According to SCAN+rVV10, selenium (Se) [C2/m, No. 12] (under 8 GPa) (remark: doubtful: the k-mesh, or the interpolation on it, may be too coarse) has an enthalpy relative to the R$\bar{3}$m phase of -8.910 meV/atom.